Calculations on Li4Ir in I4/m with GGA-PBEsol yield a total spin moment of 0.00 μB per formula unit.

With DFT-LDA, we obtain for hexagonal FeCd2Al3Ga3 in P-62m a magnetic moment of 0.29 μB/formula unit.

With r²SCAN, we obtain for orthorhombic CoRuP2 in Pmn21 a net magnetic moment of 0.00 μB per formula unit.

Calculations on tetragonal Sr3FeTiO7 in I4mm with r²SCAN+U (remark: the magnetic order is undecided) yield a magnetic moment of 4.00 μB per formula unit.

Calculations on LaV2Al20 in Fd-3m with MS2 yield a total magnetic moment of 0.00 μB per formula unit.

Calculations on orthorhombic NdZn2 in Imma with r²SCAN (remark: 4f moments left out) yield a net moment per formula unit of 0.00 μB.

Calculations on CrCoSi2 in P21 with r²SCAN yield a net magnetic moment of 0.8 μB per formula unit.

With r²SCAN, we obtain for rhombohedral Sc3AlO6 in R3 a total magnetization per formula unit of 0.00 μB.